Computed values

compound; space group; theory; average on-site harmonic force constant for lithium [N/m]; average on-site harmonic force constant for barium [N/m]; average on-site harmonic force constant for gallium [N/m]; average on-site harmonic force constant for sulfur [N/m]
LiBa2GaS4; No. 11; r2SCAN+rVV10; 45; 72; 184; 102